DFT results

CuZrSn (P63mc) by PBEsol → density of states within about 0.2 eV of the Fermi level 0.405 states/eV per atom, shear modulus (Hill average) 69.10 GPa, Young's modulus (Hill average) 173.7 GPa, elastic constant C11 220.6 GPa, elastic constant C12 86.76 GPa, elastic constant C13 76.33 GPa
TaNbW2C3 (R3m) by WC → density of states within about 0.2 eV of the Fermi level 0.435 states/eV per atom
Cr3MnGa2 (P4mm) by HSE03 → density of states within about 0.2 eV of the Fermi level 0.524 states/eV per atom, shear modulus (Hill average) 126.4 GPa, Young's modulus (Hill average) 316.8 GPa, elastic constant C11 392.2 GPa, elastic constant C12 126.5 GPa, elastic constant C13 149.9 GPa
V2B3 (Cmcm), +3% [100] uniaxial strain by r2SCAN → density of states within about 0.2 eV of the Fermi level 0.398 states/eV per atom, energy relative to the unstrained cell 10.29 meV/atom, uniaxial stress, positive in tension 13.06 GPa
Ca4Ag2InGa (11-20) surface (R-3m), 10.4 Å slab by r2SCAN+SOC → density of states within about 0.2 eV of the Fermi level 0.673 states/eV per atom
Au3Li (Pm-3m), on the lattice of Au3Cu by LDA → density of states within about 0.2 eV of the Fermi level 0.322 states/eV per atom, mean Fermi velocity 7.332 10⁵ m/s
BaInGa3 (I-4m2) by TM → density of states within about 0.2 eV of the Fermi level 0.224 states/eV per atom
ScTe (P-6m2) by HSE06 → density of states within about 0.2 eV of the Fermi level 1.030 states/eV per atom, mean Fermi velocity 3.442 10⁵ m/s
Zr2CuZn6 (0001) surface (P-3m1), 11.0 Å slab by BEEF-vdW → density of states within about 0.2 eV of the Fermi level 0.876 states/eV per atom
FePtNi4 (C2/m), [001]–[010] shear strain: +3.6% by r2SCAN → density of states within about 0.2 eV of the Fermi level 0.642 states/eV per atom, spin polarisation near the Fermi level -55.91 %, largest spin moment on one atom 3.146 μB
Ag4Zn3 (I4/mmm) by LDA → density of states within about 0.2 eV of the Fermi level 0.244 states/eV per atom
Zr4RuRh (P4/mmm) by rMS-RPBEl → density of states within about 0.2 eV of the Fermi level 0.782 states/eV per atom